Simulation summary

We ran r2SCAN on zirconium monotelluride (ZrTe) (P-6m2) and found that its unit cell volume is 48.52 Å³ and its number of atoms in the cell is 2.
We ran MACE-MPA-0 (machine-learned potential) on In2AlGaPAs3 (Cm) and found that its unit cell volume (16 atoms) is 411.6 Å³.
When K2NiAs2 (Cmcm) is calculated with PET-OMat-S+D3(BJ) (machine-learned potential), the unit cell volume is 500.1 Å³ and the number of atoms in the cell is 20.
When CuAuAl2Te4 (I-42m) is calculated with HSE06, the unit cell volume (16 atoms) is 459.8 Å³.